DFT results

crystal  space group  case  method  DC dielectric constant specified in the AMSET settings  effective phonon energy for polar optical scattering [meV]
AgHg2AlTe4  I-42m  temperature: 300, bands: hse06, carriers: electrons, doping: 19  phonons at Γ and the response to a field (r2SCAN)  17.5  10